Computed values

Compound  Symmetry  Theory  S_vib(50 K) [J/(mol K)]  S_vib(100 K) [J/(mol K)]  S_vib(200 K) [J/(mol K)]  S_vib(298 K) [J/(mol K)]  S_vib(600 K) [J/(mol K)]  S_vib(1000 K) [J/(mol K)]
GdScO3  R-3  DFT-r2SCAN  7.0  25.0  67.0  103.0  180.5  241.5
bismuth magnesium cobalt oxide (BiMgCo₃O₈)  R3̄m  r²SCAN+U  9  35  109  187  373  529
mercury cadmium selenide (Hg₂CdSe₃)  Cc  r²SCAN+rVV10  80.4  148.2  238.8  295.8  399.0  474.6
barium silver zirconium sulfide (BaAg₂ZrS₄)  I222  r²SCAN+rVV10  59.2  132.8  239.2  311.2  444.8  545.6
Ba2MgGa2P4  C2/m  DFT-r2SCAN  37.8  108.0  223.2  304.2  454.5  567.9
TmPO4  I41/amd  DFT-r2SCAN  4.8  22.2  62.4  97.2  178.2  247.8
yttrium nickel silicide (YNiSi)  Pnma  DFT-r2SCAN  6.3  26.7  64.2  90.6  140.7  178.5
iron vanadium silicide (Fe₂VSi)  Fm3̄m  DFT-r2SCAN  2.0  16.0  55.2  87.6  152.4  202.4